Calculated properties

With r²SCAN, we obtain for PdK$_2$CsF$_5$ (space group No. 127) a u$_{rms}$,∥c(F, 298 K) of 0.144 angstrom and a u$_{rms}$,⊥c(F, 298 K) of 0.155 angstrom.
With r²SCAN, we obtain for InCuPt$_2$ (space group No. 123) a u$_{rms}$,∥c(Pt, 298 K) of 0.080 angstrom, a u$_{rms}$,⊥c(Pt, 298 K) of 0.072 angstrom, a u$_{rms}$,∥c(Cu, 298 K) of 0.091 angstrom, a u$_{rms}$,⊥c(Cu, 298 K) of 0.087 angstrom, a u$_{rms}$,∥c(In, 298 K) of 0.067 angstrom and a u$_{rms}$,⊥c(In, 298 K) of 0.077 angstrom.
With r²SCAN+U, we obtain for NbMnBa$_2$O$_6$ (space group No. 15) a Nb a-axis RMS displacement at 298 K of 0.056 angstrom, a r.m.s. amplitude of vibration of niobium parallel to the b axis at 298 K of 0.055 angstrom, a u$_{rms}$,∥c(Nb, 298 K) of 0.056 angstrom, an O a-axis RMS displacement at 298 K of 0.081 angstrom, a r.m.s. amplitude of vibration of oxygen parallel to the b axis at 298 K of 0.082 angstrom and a u$_{rms}$,∥c(O, 298 K) of 0.080 angstrom.
With r²SCAN, we obtain for BiSiF$_7$ (space group No. 4) a Bi a-axis RMS displacement at 298 K of 0.081 angstrom, a r.m.s. amplitude of vibration of bismuth parallel to the b axis at 298 K of 0.084 angstrom, a u$_{rms}$,∥c(Bi, 298 K) of 0.077 angstrom, a Si a-axis RMS displacement at 298 K of 0.078 angstrom, a r.m.s. amplitude of vibration of silicon parallel to the b axis at 298 K of 0.081 angstrom and a u$_{rms}$,∥c(Si, 298 K) of 0.074 angstrom.
Calculations on BiSrO$_2$Br (space group No. 63) with r²SCAN yield an O a-axis RMS displacement at 298 K of 0.091 angstrom, a r.m.s. amplitude of vibration of oxygen parallel to the b axis at 298 K of 0.123 angstrom, a u$_{rms}$,∥c(O, 298 K) of 0.089 angstrom, a Br a-axis RMS displacement at 298 K of 0.140 angstrom, a r.m.s. amplitude of vibration of bromine parallel to the b axis at 298 K of 0.135 angstrom and a u$_{rms}$,∥c(Br, 298 K) of 0.127 angstrom.
With r²SCAN, we obtain for Sr2LaBiO6 (space group P21/c) a Bi a-axis RMS displacement at 298 K of 0.061 angstrom, a r.m.s. amplitude of vibration of bismuth parallel to the b axis at 298 K of 0.059 angstrom, a u$_{rms}$,∥c(Bi, 298 K) of 0.061 angstrom, an O a-axis RMS displacement at 298 K of 0.102 angstrom, a r.m.s. amplitude of vibration of oxygen parallel to the b axis at 298 K of 0.102 angstrom and a u$_{rms}$,∥c(O, 298 K) of 0.107 angstrom.
Calculations on Mn$_2$Rb$_3$Br$_2$Cl$_5$ (space group No. 139) with r²SCAN+U+rVV10 yield a u$_{rms}$,∥c(Rb, 298 K) of 0.147 angstrom, a u$_{rms}$,⊥c(Rb, 298 K) of 0.162 angstrom, a u$_{rms}$,∥c(Mn, 298 K) of 0.119 angstrom, a u$_{rms}$,⊥c(Mn, 298 K) of 0.108 angstrom, a u$_{rms}$,∥c(Br, 298 K) of 0.116 angstrom and a u$_{rms}$,⊥c(Br, 298 K) of 0.168 angstrom.
With r²SCAN, we obtain for K4GeO4 (space group P-1) a K a-axis RMS displacement at 298 K of 0.137 angstrom, a r.m.s. amplitude of vibration of potassium parallel to the b axis at 298 K of 0.142 angstrom, a u$_{rms}$,∥c(K, 298 K) of 0.150 angstrom, a Ge a-axis RMS displacement at 298 K of 0.102 angstrom, a r.m.s. amplitude of vibration of germanium parallel to the b axis at 298 K of 0.101 angstrom and a u$_{rms}$,∥c(Ge, 298 K) of 0.107 angstrom.
Calculations on Cs$_2$N$_3$Br (space group No. 127) with r²SCAN+rVV10 yield a u$_{rms}$,∥c(Cs, 298 K) of 0.146 angstrom, a u$_{rms}$,⊥c(Cs, 298 K) of 0.161 angstrom, a u$_{rms}$,∥c(N, 298 K) of 0.177 angstrom, a u$_{rms}$,⊥c(N, 298 K) of 0.157 angstrom, a u$_{rms}$,∥c(Br, 298 K) of 0.170 angstrom and a u$_{rms}$,⊥c(Br, 298 K) of 0.155 angstrom.
Calculations on VKOF$_4$ (space group No. 14) with r²SCAN yield an O a-axis RMS displacement at 298 K of 0.214 angstrom, a r.m.s. amplitude of vibration of oxygen parallel to the b axis at 298 K of 0.169 angstrom, a u$_{rms}$,∥c(O, 298 K) of 0.140 angstrom, a F a-axis RMS displacement at 298 K of 0.175 angstrom, a r.m.s. amplitude of vibration of fluorine parallel to the b axis at 298 K of 0.163 angstrom and a u$_{rms}$,∥c(F, 298 K) of 0.161 angstrom.
With r²SCAN, we obtain for NiMnP (space group No. 189) a u$_{rms}$,∥c(Mn, 298 K) of 0.072 angstrom, a u$_{rms}$,⊥c(Mn, 298 K) of 0.077 angstrom, a u$_{rms}$,∥c(Ni, 298 K) of 0.078 angstrom, a u$_{rms}$,⊥c(Ni, 298 K) of 0.068 angstrom, a u$_{rms}$,∥c(P, 298 K) of 0.069 angstrom and a u$_{rms}$,⊥c(P, 298 K) of 0.067 angstrom.
With r²SCAN, we obtain for BaBe2Si2O7 (space group Pnma) a Ba a-axis RMS displacement at 298 K of 0.089 angstrom, a r.m.s. amplitude of vibration of barium parallel to the b axis at 298 K of 0.105 angstrom, a u$_{rms}$,∥c(Ba, 298 K) of 0.087 angstrom, a Be a-axis RMS displacement at 298 K of 0.074 angstrom, a r.m.s. amplitude of vibration of beryllium parallel to the b axis at 298 K of 0.074 angstrom and a u$_{rms}$,∥c(Be, 298 K) of 0.072 angstrom.
Calculations on Zn$_2$Cu$_2$Ca$_3$P$_4$ (space group No. 164) with r²SCAN yield a u$_{rms}$,∥c(P, 298 K) of 0.091 angstrom and a u$_{rms}$,⊥c(P, 298 K) of 0.075 angstrom.
Calculations on alpha-Zn$_2$BaAs$_2$ (space group No. 62) with r²SCAN yield an As a-axis RMS displacement at 298 K of 0.095 angstrom, a r.m.s. amplitude of vibration of arsenic parallel to the b axis at 298 K of 0.088 angstrom and a u$_{rms}$,∥c(As, 298 K) of 0.086 angstrom.
With r²SCAN+U, we obtain for Ba2CrMoO6 (space group I4/mmm) a u$_{rms}$,∥c(Ba, 298 K) of 0.069 angstrom, a u$_{rms}$,⊥c(Ba, 298 K) of 0.068 angstrom, a u$_{rms}$,∥c(Cr, 298 K) of 0.055 angstrom, a u$_{rms}$,⊥c(Cr, 298 K) of 0.055 angstrom, a u$_{rms}$,∥c(Mo, 298 K) of 0.050 angstrom and a u$_{rms}$,⊥c(Mo, 298 K) of 0.051 angstrom.
With r²SCAN, we obtain for AgMn2InS4 (space group I-42m) a u$_{rms}$,∥c(S, 298 K) of 0.120 angstrom and a u$_{rms}$,⊥c(S, 298 K) of 0.118 angstrom.
Calculations on CaBaGe (space group No. 62) with r²SCAN yield a Ge a-axis RMS displacement at 298 K of 0.111 angstrom, a r.m.s. amplitude of vibration of germanium parallel to the b axis at 298 K of 0.109 angstrom and a u$_{rms}$,∥c(Ge, 298 K) of 0.112 angstrom.
With r²SCAN, we obtain for MnHC$_2$O$_3$ (space group No. 14) a C a-axis RMS displacement at 298 K of 0.113 angstrom, a r.m.s. amplitude of vibration of carbon parallel to the b axis at 298 K of 0.091 angstrom, a u$_{rms}$,∥c(C, 298 K) of 0.102 angstrom, an O a-axis RMS displacement at 298 K of 0.135 angstrom, a r.m.s. amplitude of vibration of oxygen parallel to the b axis at 298 K of 0.108 angstrom and a u$_{rms}$,∥c(O, 298 K) of 0.119 angstrom.
Calculations on AuK$_3$Se$_2$ (space group No. 167) with r²SCAN+rVV10 yield a u$_{rms}$,∥c(K, 298 K) of 0.168 angstrom, a u$_{rms}$,⊥c(K, 298 K) of 0.165 angstrom, a u$_{rms}$,∥c(Au, 298 K) of 0.131 angstrom, a u$_{rms}$,⊥c(Au, 298 K) of 0.152 angstrom, a u$_{rms}$,∥c(Se, 298 K) of 0.131 angstrom and a u$_{rms}$,⊥c(Se, 298 K) of 0.161 angstrom.
Calculations on VCl3 (space group P-1) with r²SCAN+U+rVV10 yield a V a-axis RMS displacement at 298 K of 0.103 angstrom, a r.m.s. amplitude of vibration of vanadium parallel to the b axis at 298 K of 0.103 angstrom, a u$_{rms}$,∥c(V, 298 K) of 0.125 angstrom, a Cl a-axis RMS displacement at 298 K of 0.126 angstrom, a r.m.s. amplitude of vibration of chlorine parallel to the b axis at 298 K of 0.126 angstrom and a u$_{rms}$,∥c(Cl, 298 K) of 0.137 angstrom.
With r²SCAN, we obtain for Pb$_3$P$_4$O$_{13}$ (space group No. 2) a Pb a-axis RMS displacement at 298 K of 0.108 angstrom, a r.m.s. amplitude of vibration of lead parallel to the b axis at 298 K of 0.114 angstrom, a u$_{rms}$,∥c(Pb, 298 K) of 0.111 angstrom, a P a-axis RMS displacement at 298 K of 0.090 angstrom, a r.m.s. amplitude of vibration of phosphorus parallel to the b axis at 298 K of 0.092 angstrom and a u$_{rms}$,∥c(P, 298 K) of 0.092 angstrom.
Calculations on chalcopyrite AlCuTe$_2$ with r²SCAN+rVV10 yield a u$_{rms}$,∥c(Cu, 298 K) of 0.125 angstrom, a u$_{rms}$,⊥c(Cu, 298 K) of 0.127 angstrom, a u$_{rms}$,∥c(Al, 298 K) of 0.104 angstrom, a u$_{rms}$,⊥c(Al, 298 K) of 0.106 angstrom, a u$_{rms}$,∥c(Te, 298 K) of 0.101 angstrom and a u$_{rms}$,⊥c(Te, 298 K) of 0.100 angstrom.
Calculations on K2Zn(SeO3)2 (space group R-3m) with r²SCAN yield a u$_{rms}$,∥c(O, 298 K) of 0.122 angstrom and a u$_{rms}$,⊥c(O, 298 K) of 0.120 angstrom.
With r²SCAN+rVV10, we obtain for SnBaP$_2$Se$_8$ (space group No. 147) a u$_{rms}$,∥c(Ba, 298 K) of 0.132 angstrom, a u$_{rms}$,⊥c(Ba, 298 K) of 0.150 angstrom, a u$_{rms}$,∥c(Sn, 298 K) of 0.108 angstrom, a u$_{rms}$,⊥c(Sn, 298 K) of 0.109 angstrom, a u$_{rms}$,∥c(P, 298 K) of 0.106 angstrom and a u$_{rms}$,⊥c(P, 298 K) of 0.096 angstrom.
With r²SCAN, we obtain for ordered Cd$_{0.5}$Zn$_{0.5}$O (space group No. 156) a u$_{rms}$,∥c(Cd, 298 K) of 0.107 angstrom, a u$_{rms}$,⊥c(Cd, 298 K) of 0.114 angstrom, a u$_{rms}$,∥c(Zn, 298 K) of 0.095 angstrom, a u$_{rms}$,⊥c(Zn, 298 K) of 0.098 angstrom, a u$_{rms}$,∥c(O, 298 K) of 0.098 angstrom and a u$_{rms}$,⊥c(O, 298 K) of 0.104 angstrom.
Calculations on CaInF3 (space group R3m) with r²SCAN yield a u$_{rms}$,∥c(Ca, 298 K) of 0.111 angstrom, a u$_{rms}$,⊥c(Ca, 298 K) of 0.098 angstrom, a u$_{rms}$,∥c(In, 298 K) of 0.117 angstrom, a u$_{rms}$,⊥c(In, 298 K) of 0.147 angstrom, a u$_{rms}$,∥c(F, 298 K) of 0.137 angstrom and a u$_{rms}$,⊥c(F, 298 K) of 0.149 angstrom.
With r²SCAN, we obtain for BeTl$_2$F$_4$ (space group No. 62) a F a-axis RMS displacement at 298 K of 0.200 angstrom, a r.m.s. amplitude of vibration of fluorine parallel to the b axis at 298 K of 0.205 angstrom and a u$_{rms}$,∥c(F, 298 K) of 0.220 angstrom.
Calculations on Sn$_2$Cu$_2$Ca (space group No. 12) with r²SCAN yield a Sn a-axis RMS displacement at 298 K of 0.103 angstrom, a r.m.s. amplitude of vibration of tin parallel to the b axis at 298 K of 0.102 angstrom and a u$_{rms}$,∥c(Sn, 298 K) of 0.084 angstrom.
With r²SCAN, we obtain for CaGeSeO$_6$ (space group No. 149) a u$_{rms}$,∥c(O, 298 K) of 0.082 angstrom and a u$_{rms}$,⊥c(O, 298 K) of 0.074 angstrom.
Calculations on TiO$_7$I$_2$ (space group No. 36) with r²SCAN+rVV10 yield an O a-axis RMS displacement at 298 K of 0.113 angstrom, a r.m.s. amplitude of vibration of oxygen parallel to the b axis at 298 K of 0.118 angstrom and a u$_{rms}$,∥c(O, 298 K) of 0.109 angstrom.
With r²SCAN, we obtain for CuYSrSe$_2$S (space group No. 63) a S a-axis RMS displacement at 298 K of 0.086 angstrom, a r.m.s. amplitude of vibration of sulfur parallel to the b axis at 298 K of 0.093 angstrom and a u$_{rms}$,∥c(S, 298 K) of 0.082 angstrom.
Calculations on PbFe2(AsO4)2(OH)2 (space group C2/m) with r²SCAN+U yield a H a-axis RMS displacement at 298 K of 0.184 angstrom, a r.m.s. amplitude of vibration of hydrogen parallel to the b axis at 298 K of 0.154 angstrom, a u$_{rms}$,∥c(H, 298 K) of 0.114 angstrom, an As a-axis RMS displacement at 298 K of 0.069 angstrom, a r.m.s. amplitude of vibration of arsenic parallel to the b axis at 298 K of 0.076 angstrom and a u$_{rms}$,∥c(As, 298 K) of 0.071 angstrom.